Simulation summary

Formula	Space group	Case	Theory	Remark	Result
AsCa₂NaO	P4/mmm	-	SOGGA	-	single-crystal elastic constant C13 19.95 GPa; single-crystal elastic constant C33 134.0 GPa; single-crystal elastic constant C44 41.27 GPa; Poisson's ratio ν<sub>H</sub> in the Hill approximation 0.189; speed of sound (longitudinal, polycrystalline) 6.162 km/s; polycrystalline transverse sound velocity 3.818 km/s
ordered CdSnSb<sub>0.5</sub>As<sub>1.5</sub>	C2	-	r²SCAN+rVV10	-	cadmium phonon band centre 98 cm-1; tin phonon band centre 131 cm-1; antimony phonon band centre 124 cm-1; arsenic phonon band centre 165 cm-1
CuCdF4	I4/mcm	-	r²SCAN+U	-	main component V<sub>zz</sub> of the EFG tensor at Cu -17.1 ×10²¹ V/m²; asymmetry parameter of the electric field gradient at Cu 0.05; Cu NQCC (absolute value) 90.8 MHz; highest zero-field quadrupole resonance frequency of the Cu nuclei 45.4 MHz; main component V<sub>zz</sub> of the EFG tensor at Cd 2.45 ×10²¹ V/m²; asymmetry parameter of the electric field gradient at Cd 0.00
Co<sub>2</sub>Ti<sub>6</sub>N	P2<sub>1</sub>/c	-	r²SCAN	-	Ti 3d electron count per atom (filled states) 2.8; mean energy of the filled titanium 3d states measured from the Fermi level -1.86 eV; Co 3d electron count per atom (filled states) 7.9; mean energy of the filled cobalt 3d states measured from the Fermi level -2.25 eV; N 2p electron count per atom (filled states) 4.2; mean energy of the filled nitrogen 2p states measured from the Fermi level -5.51 eV
PuAcK<sub>2</sub>Te<sub>4</sub>	P2/m	-	r²SCAN+rVV10	-	electron effective mass 15.00 mₑ
AlZn<sub>2</sub>AgSe<sub>4</sub>	I-42m	fluorine at the selenium position (F<sub>Se</sub>), growth conditions giving the lowest defect formation energy	r²SCAN with HSE06 band edges	-	ΔE<sub>f</sub>(q = +1) with the Fermi energy at the VBM 0.73 eV; ΔE<sub>f</sub>(q = -1) with the Fermi energy at the VBM 4.45 eV
TaY<sub>5</sub>N<sub>6</sub>	C2/m	-	HSE06	-	calculated band-gap energy (incl. SOC) 0.00 eV
(110) pyrochlore V<sub>2</sub>Lu<sub>2</sub>O<sub>7</sub> surface	Fd-3m	outermost layer LuVO<sub>3</sub>, subsurface 2 O	r²SCAN	-	electron work function 4.04 eV
Ni<sub>3</sub>La<sub>4</sub>C<sub>5</sub>	C2/m	-	r²SCAN	-	La 5d electron count per atom (filled states) 2.0; mean energy of the filled lanthanum 5d states measured from the Fermi level -2.53 eV; La 4f electron count per atom (filled states) 0.2; mean energy of the filled lanthanum 4f states measured from the Fermi level -2.16 eV; Ni 3d electron count per atom (filled states) 8.7; mean energy of the filled nickel 3d states measured from the Fermi level -2.18 eV
BiGa<sub>8</sub>As<sub>7</sub>	F-43m	-	r²SCAN	may be too low, without LO-TO splitting	highest lattice vibrational frequency 269 cm-1
NiNbHf<sub>2</sub>	P4/mmm	-	r²SCAN	-	formation energy per atom -0.15 eV/atom
TiCoLa<sub>2</sub>O<sub>6</sub>	P2<sub>1</sub>/c	-	r²SCAN+U	-	elastic stiffness C44 93.6 GPa; elastic stiffness C55 82.9 GPa; elastic stiffness C66 66.6 GPa; elastic stiffness C15 -0.4 GPa; elastic stiffness C25 4.1 GPa; elastic stiffness C35 -3.6 GPa